Computed values

B1WC predicts that cesium potassium cobalt selenide (Cs₂KCo₃Se₆) [C2/m] has a calculated energy gap of 1.57 eV.